First-principles data

compound & space group & functional & electronic band gap from Hubbard-corrected r2SCAN with 4f states included [eV] \\
\hline
EuNiIr & Imma, #74 & r2SCAN+U, with Eu²⁺ and U = 5 eV & 0.00 \\